First-principles data

r2SCAN+U gives Fe3GeO6 [Cm] a shear modulus μ of 54 GPa and a Young's modulus (Y) of 144 GPa.

r2SCAN+rVV10 gives CsSiTe3 [Cc] a shear modulus μ of 7.3 GPa, a Young's modulus (Y) of 18.8 GPa, a ν of 0.28, a mass per unit volume of 4.74 g/cm^3, a hydrostatic bulk modulus of 14.1 GPa and an elastic anisotropy index Aᵁ of 1.4. As measured, CsSiTe3 (monoclinic) has a density of 4.74 g/cm³ (calculated from X-ray cell).